In5AlN4P2 in R3
functional: DFT-r2SCAN
volume of the conventional unit cell (hexagonal axes): 634.2 Å³
number of formula units Z: 3

Sr16Co7PdMo8O48 in P1
functional: r2SCAN+U
volume of the conventional unit cell: 994.4 Å³
number of atoms in the cell: 80

SnSi5Ge5C in Cm, no. 8
functional: DFT-PBEsol
volume of the conventional unit cell: 486.4 Å³
number of atoms in the cell: 24
volume per atom: 20.27 Å³

AlB3P4 in P-43m, no. 215
functional: DFT-PBEsol
volume of the conventional unit cell (Z = 1): 109.5 Å³

ScNaSn in F-43m, no. 216
functional: PET-MAD-S 1.6 (machine-learned potential)
volume of the conventional unit cell: 307.8 Å³
number of atoms in the cell: 12
volume per atom: 25.65 Å³

Mg3H4O in R-3m
functional: r2SCAN+rVV10
volume of the conventional unit cell (hexagonal axes): 247.2 Å³
number of formula units Z: 3

LaNi2Zn3 in P6/mmm, no. 191
functional: DFT-r2SCAN
volume of the conventional unit cell: 96.78 Å³
number of atoms in the cell: 6

AlB2-type YB2
functional: DFT (LDA)
volume of the conventional unit cell: 34.58 Å³
number of formula units Z: 1

Li2LuBiTe4 in P2/m, no. 10
functional: AM05
volume of the conventional unit cell: 224.3 Å³
number of atoms in the cell: 8
volume per atom: 28.03 Å³

NbWAgCu in Pmm2, no. 25
functional: PET-OMat-S (machine-learned potential)
volume of the conventional unit cell: 63.92 Å³
number of atoms in the cell: 4

La15Ge9O in P6_3mc, no. 186
functional: DFT-r2SCAN
volume of the conventional unit cell (Z = 2): 1458 Å³
volume per atom: 29.17 Å³

TiMoReSe6 in Cm, no. 8
functional: rev-vdW-DF2
volume of the conventional unit cell: 370.2 Å³
number of atoms in the cell: 18

HfTiTaPd in P4mm
functional: DFT-r2SCAN
volume of the conventional unit cell (4 atoms): 70.56 Å³

CuPAsN in C2, no. 5
functional: DFT-r2SCAN
volume of the conventional unit cell: 233.4 Å³
number of formula units Z: 4

HgBrCl in Cmc2_1, no. 36
functional: r2SCAN+D4
volume of the conventional unit cell: 368.4 Å³
number of formula units Z: 4

Li2BiSbSe4 in P2/m
functional: r2SCAN+rVV10
volume of the conventional unit cell (8 atoms): 187.0 Å³
volume per atom: 23.38 Å³